DFT results

When a-BCH (atomic ratio B:C:H = 74:7:19, 2.103 g/cc) is calculated with r2SCAN+rVV10 (remark: a learned potential made the glass), the Young's modulus is 266.299 GPa, the mean coordination is 5.753, the mean bond length is 1.765 Å, the formation energy is 0.158 eV/atom and the pressure is 3.136 GPa.

When amorphous C80Si20 at 3.101 g/cm³ is calculated with r2SCAN+rVV10 (remark: a learned potential made the glass), the Young's modulus is 427.376 GPa, the mean coordination is 3.757, the mean bond length is 1.680 Å, the formation energy is 0.595 eV/atom and the pressure is 11.483 GPa.

We ran r2SCAN+rVV10 on amorphous C62B38 at 3.042 g/cm³ (remark: a learned potential made the glass) and found that its Young's modulus is 570.392 GPa, its mean coordination is 4.307, its mean bond length is 1.595 Å, its formation energy is 0.510 eV/atom and its pressure is 24.865 GPa.

When amorphous silicon-carbon (78 at.% Si and 22 at.% C, 2.515 g/cc) is calculated with r2SCAN+rVV10 (remark: a learned potential made the glass), the Young's modulus is 153.735 GPa, the mean bond length is 2.168 Å, the formation energy is 0.230 eV/atom and the pressure is -2.556 GPa.

When amorphous silicon-carbon-nitrogen (40 at.% Si, 35 at.% C and 25 at.% N, 2.489 g/cc) is calculated with r2SCAN+rVV10 (remark: a learned potential made the glass), the Young's modulus is 203.581 GPa, the mean coordination is 3.443, the mean bond length is 1.803 Å, the formation energy is -0.133 eV/atom and the pressure is -7.012 GPa.

We ran r2SCAN+rVV10 on amorphous silicon-carbon-nitrogen (41 at.% Si, 29 at.% C and 30 at.% N, 2.625 g/cc) (remark: a learned potential made the glass) and found that its Young's modulus is 223.109 GPa, its mean coordination is 3.463, its mean bond length is 1.798 Å, its formation energy is -0.296 eV/atom and its pressure is -6.981 GPa.

When amorphous Si89C11 at 2.490 g/cm³ is calculated with r2SCAN+rVV10 (remark: a learned potential made the glass), the Young's modulus is 133.686 GPa, the mean bond length is 2.259 Å, the formation energy is 0.267 eV/atom and the pressure is 0.590 GPa.